Simulation summary

With r²SCAN+rVV10, we obtain for La3SbTe2 (Immm) an energy above the ground-state hull of 0.0 meV atom⁻¹, a crystal binding energy relative to isolated atoms of 5.18 eV per atom, a N(EF) of 0.52 per eV per atom, an unenhanced Sommerfeld coefficient γ of 7.38 mJ/(mol K²), a calculated density of 6.44 g/cm3 and a formation enthalpy with spin-orbit coupling of -1.765 eV per atom.
Calculations on FeIr4ZnGa2 (P4/mmm) with DFT (r2SCAN) yield an energy above the ground-state hull of 0.0 meV atom⁻¹, a crystal binding energy relative to isolated atoms of 5.43 eV per atom, a N(EF) of 0.16 per eV per atom, an unenhanced Sommerfeld coefficient γ of 3.12 mJ/(mol K²), a calculated density of 15.68 g/cm3 and a formation enthalpy with spin-orbit coupling of -0.369 eV per atom.